Calculated properties

[DFT-PBEsol] Sr2HfTiO6 [C2/m]: cell volume V = 252.4 Å³, number of atoms in the cell = 20, volume per atom = 12.62 Å³
[rev-vdW-DF2] SnSi2C3 [Imm2]: cell volume V (12 atoms) = 171.3 Å³
[DFT-HSE06] ZnCdO2 [P-6m2]: cell volume V = 54.89 Å³, number of formula units Z = 1
[DFT-PBEsol] spinel MgSc2Se4 [Fd-3m]: cell volume V (Z = 8) = 1367 Å³
[optPBE-vdW] Ba2NiCu [R3m]: cell volume V (hexagonal axes, Z = 3) = 411.7 Å³
[DFT-r2SCAN] Mg2Ni5In3 [R-3m]: cell volume V (hexagonal axes) = 434.7 Å³, number of formula units Z = 3
[GFN1-xTB (tight binding)] Ga3Al3As2P4 [Cm]: cell volume V = 529.9 Å³, number of formula units Z = 2
[B3LYP] AgAsSe2 [R-3m]: cell volume V (hexagonal axes) = 276.6 Å³, number of formula units Z = 3
[PET-OMat-S (machine-learned potential)] Sc3InTi2Zn2N2 [Fmmm]: cell volume V = 655.7 Å³, number of formula units Z = 4
[DFT (LDA)] AlSiTe3 [C2/m]: cell volume V = 560.7 Å³, number of atoms in the cell = 20
[DFT-r2SCAN] Cu3Si4O12 [Im-3]: cell volume V = 319.3 Å³, number of atoms in the cell = 38
[DFT-r2SCAN] Mo5Pt3 [Cmmm]: cell volume V (Z = 2) = 244.4 Å³
[MACE-MPA-0 (machine-learned potential)] MnFePtGa [F-43m]: cell volume V = 220.4 Å³, number of formula units Z = 4
[r²SCAN+SOC] Hf2MoPt [P4/mmm]: cell volume V (4 atoms) = 71.95 Å³
[DFT-PBEsol] BaPtZnGa [R3m]: cell volume V (hexagonal axes, Z = 3) = 287.4 Å³
[rVV10] C10H8Br2Cl2As2Pt [P-1]: cell volume V = 348.6 Å³, number of atoms in the cell = 25